DFT results

compound & symmetry & case & theory & remark & result \\
\hline
Sr2InAlS5 & Cmc21 & conduction-band electrons & r2SCAN + SOC & - & Seebeck coefficient at 600 K (doping 1e+18 per cm³) -551 μV/K; Seebeck coefficient at 600 K (doping 1e+19 per cm³) -359 μV/K; Seebeck coefficient at 600 K (doping 1e+20 per cm³) -204 μV/K; Seebeck coefficient at 600 K (doping 1e+21 per cm³) -94 μV/K \\
Pt(100) (Fm-3m) on La2Sn2O7(100) (Fd-3m) & - & - & r2SCAN+rVV10 & - & shortest distance across 1.94 Å \\
LaRuZn4 & F-43m & - & OFR2 & - & volume 16.4 Å³ per atom \\
Y2(CO3)3 & I213 & N on O's site, site 24c at 0.0 0.37 0.27 & r2SCAN with HSE06 band edges & - & transition level above valence band (+3/+2) 0.23 eV; transition level below conduction band (+3/+2) 7.50 eV; transition level above valence band (+2/+1) 1.61 eV; transition level below conduction band (+2/+1) 6.11 eV; transition level above valence band (+1/0) 2.46 eV; transition level below conduction band (+1/0) 5.27 eV \\
HfGa2 on 6H-SiC(0001) & - & - & r2SCAN with HSE06 band edges & this method failed its lab check & electron barrier 0.88 eV; hole barrier 2.03 eV \\
Ir & P42/mnm & - & r2SCAN & - & absorption of a small sphere in water (400 to 700 nm) 7.7 μm²/μm³; absorption of a small sphere in water (700 to 1350 nm) 1.8 μm²/μm³ \\
ZnGaAlTeSe3 & P1 & at a temperature of 300 K & r2SCAN+rVV10 & - & lattice thermal conductivity 7.8 W/(m K); isotopically pure lattice thermal conductivity 8.0 W/(m K); lattice thermal conductivity in 100 nm grains 3.9 W/(m K); lattice thermal diffusivity 5.1 mm²/s; isochoric heat capacity 1.52 MJ/(m³ K); heat capacity weighted anharmonic linewidth percent of frequency 0.74 \\
CaCoFeF6 & P42nm & - & r2SCAN+U and HSE06 & - & largest shear thickness coupling k2 0.5 %; largest clamped film e31f 0.13 C/m²; largest harvesting figure 0.26 GPa \\